DFT results

Formula & Symmetry & System & Method & Remark & ΔH$_f$ (E$_F$ = E$_{VBM}$ + E$_g$/2) [eV] \\
\hline
CdSnSbP & Cc & Li on Cd's site, in the growth that favours it most & r2SCAN+rVV10 with HSE06 band edges & - & 0.72 \\
BaGeTeO$_6$ & P312 & aluminum atom occupying a germanium lattice site (AlGe), optimal growth conditions for forming the defect & r2SCAN with HSE06 band edges & further charges may be stable & 0.49 \\
magnesium metagermanate ilmenite & - & antimony atom occupying a germanium lattice site (SbGe), optimal growth conditions for forming the defect & r2SCAN with HSE06 band edges & - & 0.18 \\
calcium gallium arsenide (CaGa$_2$As$_2$) & R$\bar{3}$m & gallium monovacancy (VGa), optimal growth conditions for forming the defect & r2SCAN with HSE06 band edges & further charges may be stable & 0.59 \\
scheelite scandium vanadate & - & oxygen interstitial (O$_\text{i}$), optimal growth conditions for forming the defect & r2SCAN with HSE06 band edges & - & 3.21 \\
titanium iron ruthenium silicide (TiFeRuSi) & F$\bar{4}$3m & germanium atom occupying a silicon lattice site (GeSi), optimal growth conditions for forming the defect & r2SCAN with HSE06 band edges & - & 0.35 \\
hafnium triselenide & P2$_1$/m & phosphorus atom occupying a selenium lattice site (PSe), 2e site, x = 0.61, y = 0.25, z = 0.83, in the growth limit that most favours the defect & r2SCAN+rVV10 with HSE06 band edges & - & 1.56 \\
calcium aluminum sulfide (CaAl$_4$S$_7$) & Pmn2$_1$ & terbium atom occupying a calcium lattice site (TbCa), optimal growth conditions for forming the defect & r2SCAN with HSE06 band edges & - & 0.21 \\
CdZn$_4$Te$_4$Se & Imm2 & fluorine atom occupying a tellurium lattice site (FTe), 4d position, fractional coordinates 0, 0.3, 0.28, optimal growth conditions for forming this defect & r2SCAN+rVV10 with HSE06 band edges & - & 1.68 \\
As$_2$Se$_2$S & C2/m & sulfur on the selenium site (SSe), most favourable growth environment for this defect, position 4i, (x, y, z) = (0.27, 0, 0.33) & r2SCAN+rVV10 with HSE06 band edges & - & 0.10 \\
2H-gallium arsenide & - & interstitial hydrogen (H$_\text{i}$), optimal growth conditions for forming the defect & r2SCAN with HSE06 band edges & - & 2.22 \\
C21H14BrClN2 & P-1 & C vacancy, site 2i at 0.44 0.21 0.17, in equilibrium with the phases into which the crystal would decompose & r2SCAN+rVV10 with HSE06 band edges & further charges may be stable & 0.87 \\
magnesium zinc selenide (MgZnSe$_2$) & P$\bar{4}$m2 & selenium monovacancy (VSe), optimal growth conditions for forming the defect & r2SCAN+rVV10 with HSE06 band edges & - & 2.32 \\
cadmium zinc telluride (CdZn$_2$Te$_3$) & Cc & tellurium on the cadmium site (TeCd), optimal growth conditions for forming the defect & r2SCAN+rVV10 with HSE06 band edges & - & 1.79 \\
benitoite-type BaSi$_4$O$_9$ & - & silicon monovacancy (VSi), Wyckoff position 6k (0.45, 0.03, 0.25), at the defect's most favourable chemical potential limit & r2SCAN with HSE06 band edges & - & 4.65 \\
BaGa(BO3)F2 & P63/m & Ga vacancy, in the growth that favours it most & r2SCAN with HSE06 band edges & - & 3.17 \\
SiAs$_4$Se$_8$ & F$\bar{4}$3m & phosphorus atom occupying a silicon lattice site (PSi), optimal growth conditions for forming the defect & r2SCAN+rVV10 with HSE06 band edges & - & -0.02 \\
Zn$_2$TeSe & I$\bar{4}$2d & lithium atom occupying a zinc lattice site (LiZn), optimal growth conditions for forming the defect & r2SCAN+rVV10 with HSE06 band edges & - & 0.01 \\
Cu$_2$Ga$_2$Se$_3$S & C2 & fluorine atom occupying a selenium lattice site (FSe), Wyckoff position 2a at (0, 0.74, 0), chemical potentials most favourable to the defect & r2SCAN with HSE06 band edges & - & 1.55 \\
Ag2BeSnS4 & I-4 & Sr on Ag's site, site 2a at 0 0 0, in the growth that favours it most & r2SCAN with HSE06 band edges & further charges may be stable & 1.28 \\
Ge$_4$Se$_3$S & P$\bar{1}$ & fluorine atom occupying a selenium lattice site (FSe), most favourable growth environment for this defect, position 2i, (x, y, z) = (0.3, 0.81, 0.85) & r2SCAN+rVV10 with HSE06 band edges & - & 1.25 \\
mercury cadmium chloride (HgCd$_3$Cl$_8$) & R$\bar{3}$m & lithium atom occupying a cadmium lattice site (LiCd), in equilibrium with the host's decomposition products & r2SCAN+rVV10 with HSE06 band edges & further charges may be stable & 0.69 \\
Be$_2$SeS & I$\bar{4}$2d & chlorine atom occupying a sulfur lattice site (ClS), optimal growth conditions for forming the defect & r2SCAN with HSE06 band edges & - & 0.83 \\
ScIn(BO$_3$)$_2$ & R$\bar{3}$ & oxygen monovacancy (VO), optimal growth conditions for forming the defect & r2SCAN with HSE06 band edges & - & 2.75 \\